Computed values

[r2SCAN+rVV10] Ag1 Se8 Zr4 in No. 166: absorption cross section per unit volume of a small sphere in water from 400 to 700 nm = 14 μm²/μm³, absorption cross section per unit volume of a small sphere in water from 700 to 1350 nm = 1.2 μm²/μm³
[DFT (r2SCAN)] ordered NbW2.5Mo2.5 in No. 12: C11 = 490 GPa, C12 = 168 GPa, C13 = 169 GPa, C22 = 439 GPa, C23 = 222 GPa, C33 = 439 GPa
[DFT (r2SCAN)] Ga–Te–Se glass (27 at.% Ga, 59 at.% Te and 14 at.% Se) (remark: a learned potential made the glass): static relative permittivity εr = 21.262
[r2SCAN+rVV10] AuSb2Te in R-3m: minimum Au–Sb interatomic distance = 2.81 Å, minimum Sb–Te interatomic distance = 3.15 Å
[DFT (r2SCAN)] Fr3(B12H12)Cl in R-3m: main component Vzz of the EFG tensor at Fr = -11.2 ×10²¹ V/m², asymmetry parameter η of the Fr EFG tensor = 0.02, main component Vzz of the EFG tensor at Cl = -0.30 ×10²¹ V/m², asymmetry parameter η of the Cl EFG tensor = 0.00, magnitude of e²qQ/h at the Cl site = 0.584 MHz, maximum chlorine nuclear quadrupole resonance (NQR) frequency = 0.292 MHz
[DFT (r2SCAN)] niobium dioxide fluoride (NbO2F) in No. 19: main component Vzz of the EFG tensor at Nb = -7.06 ×10²¹ V/m², asymmetry parameter η of the Nb EFG tensor = 0.09, magnitude of e²qQ/h at the Nb site = 54.6 MHz, maximum niobium nuclear quadrupole resonance (NQR) frequency = 9.10 MHz, main component Vzz of the EFG tensor at F = 8.62 ×10²¹ V/m², asymmetry parameter η of the F EFG tensor = 0.41
[GW (G0W0 from r2SCAN)] O7 Si2 V2 in No. 2: calculated band gap = 2.6 eV
[PBEsol+DMFT] Heusler TiFe2Sn in No. 225, +5.4% shear strain between [001] and [110]: largest long-lived d-shell local moment in the paramagnetic state = 0.139 Bohr magnetons, largest unscreened (instantaneous) d-shell local moment = 1.675 Bohr magnetons, quasi-particle mass in units of the bare band mass = 1.509
[r2SCAN+U] NaZnCrO4 in I-4: calculated band gap = 0.6 eV
[hybrid DFT (HSE06)] KNOF2 in Pnma: electronic part of the relative permittivity (εel) = 2.18, refr. index = 1.48, optical anisotropy Δn = 0.106, optical reflectivity at photon energies below Eg = 0.037, electronic polarizability = 5.28 Å³ per formula unit
[r2SCAN+rVV10] Rb2SeI2Br4 in I4/m: m* of holes parallel to the (001) plane = 2.0 mₑ, hole mass parallel to the c-axis = 0.65 mₑ
[hybrid DFT (HSE06)] Cs3AgCa2F9 in C2/m: max abs(m) in Ag atomic spheres = 0.64 Bohr magnetons, max abs(m) in F atomic spheres = 0.10 Bohr magnetons
[HSE06+BSE] magnesium dicarbide (MgC2) in No. 136, (110) face, 5.5 Å film: binding energy of the first direct exciton = 1.773 eV, E_opt (first bright exciton) = 3.208 eV
[DFT (r2SCAN)] Er2 Na3 O6 Tm1 in No. 12: splitting of the top two valence bands = 0.00 eV
[DFT (r2SCAN)] La1 Sc3 Zn2 in No. 123: lanthanum 5d density of states at the Fermi energy per eV per lanthanum atom = 0.84, lanthanum 4f density of states at the Fermi energy per eV per lanthanum atom = 0.12, scandium 3d density of states at the Fermi energy per eV per scandium atom = 0.84, zinc 3d density of states at the Fermi energy per eV per zinc atom = 0.013
[DFT (r2SCAN)] Hf5MnCo4 in P4/mmm: bulk modulus B0 = 156 GPa
[LAK] Ag1 F6 Zr1 in No. 225 (remark: doubtful: it includes the strain energy of another functional's geometry): E_form = -3.0 eV atom⁻¹
[DFT (r2SCAN)] Sc11Zn4In9 in Cmmm: DOS(EF) = 0.51 per eV per atom
[DFT (r2SCAN)] As1 Cu2 In8 Li2 P3 S8 in No. 6: formation energy referenced to the Pmn21 phases of LiCuIn4As2S4 and LiCuIn4P2S4 = 1.108 meV/atom
[optB86b-vdW] Ge2 Os2 Pu1 in No. 139: DOS within ~0.2 eV of EF = 1.807 states/eV per atom, degree of spin polarisation around EF = 69.47 %, highest spin magnetic moment among all atomic sites = 5.048 Bohr magnetons
[DFT (r2SCAN)] strontium metasilicate (SrSiO3) in No. 19: electronic part of the relative permittivity (εel) = 2.75, ionic part of the relative permittivity = 7.17, refr. index = 1.66, optical anisotropy Δn = 0.008, optical reflectivity at photon energies below Eg = 0.061, electronic polarizability = 6.24 Å³ per formula unit [measured: SrSiO3 (monoclinic): refractive index 1.599 (at 589 nm, smaller of two listed indices)]
[r2SCAN+rVV10] 4H-NbSe2 in P-6m2: E_form = -1.0 eV atom⁻¹
[DFT (r2SCAN)] Sr2CaAl2P4 in C2/m, at 300 K: phonon thermal conductivity (κph) = 3.9 W m⁻¹ K⁻¹, isotopically pure κph = 3.9 W m⁻¹ K⁻¹, lattice contribution to the thermal conductivity with 100 nm grains = 2.8 W m⁻¹ K⁻¹, thermal diffusivity of the lattice = 2.4 mm²/s, volumetric specific heat at constant volume = 1.60 MJ/(m³ K), specific-heat-weighted anharmonic phonon linewidth in percent of frequency = 1.4
[DFT (r2SCAN)] Mn3 Ta2 V1 in No. 194: average volume of tantalum atoms by Bader partitioning = 16.5 Å^3, average volume of vanadium atoms by Bader partitioning = 11.4 Å^3, average volume of manganese atoms by Bader partitioning = 13.7 Å^3